Calculated properties

r2SCAN run on orthorhombic Ga5AlMg2Ba2 (C222, no. 21) finished: mean distance from Al to its 4 nearest neighbours = 2.748 Å